Q: What does r²SCAN+rVV10 give for tetragonal TiAl(110) grown on tetragonal InGaP2(001) [zincblende (100)] (remark: this method failed a lab check: work of separation)?
A: The separation work is 2.24 J m-2.

Q: What does r²SCAN+rVV10 give for Fm-3m HfO2(111) on Fm-3m MgO(100)?
A: The separation work is 0.979 J m-2, the minimum interfacial distance is 2.08 angstrom and the interfacial dipole energy is 0.948 eV.

Q: What does r²SCAN+rVV10 give for orthorhombic TiSi(001) grown on orthorhombic Zr2Se(010)?
A: The separation work is 3.07 J m-2, the minimum interfacial distance is 2.55 angstrom and the work function of TiSi minus that of Zr2Se is 0.195 eV.

Q: What does r²SCAN+rVV10 give for Pm-3m BaZrO3(110) on P-43m Cu3TaTe4(110), fit 2?
A: The separation work is 0.798 J m-2, the minimum interfacial distance is 1.89 angstrom and the interfacial dipole energy is -0.354 eV.

Q: What does r²SCAN+rVV10 give for β-Ta2N(0001) grown on cubic Laves phase PrMg2(111)?
A: The separation work is 2.80 J m-2, the minimum interfacial distance is 2.12 angstrom and the work function of Ta2N minus that of PrMg2 is 0.957 eV.

Q: What does r²SCAN+rVV10 give for Ni(111)/Ta-ended ε-Fe2N-type Ta2N(10−11) (remark: this method failed its lab check)?
A: The ideal work of separation (W_sep) is 4.83 J m-2, the interfacial work of adhesion (bounded above by 2γ of the metal) is 4.83 J m-2 and the equilibrium wetting angle θ_eq is 17 °.

Task: estimate the r²SCAN+rVV10 result for delafossite PtCoO2(0001) grown on trigonal Er2O2Se(0001) (remark: this method failed a lab check: work of separation).
Answer: separation work 2.68 J m-2

Task: estimate the r²SCAN+rVV10 result for I-42d AgAlS2(101) on P63/mmc MoS2(0001).
Answer: separation work 0.32 J m-2, minimum interfacial distance 2.67 angstrom and interfacial dipole energy 0.34 eV